Computed values

Compound & Space group & Functional & Formation enthalpy [eV atom⁻¹] \\
\hline
MgIn & P4/mmm & r2SCAN & -0.14 \\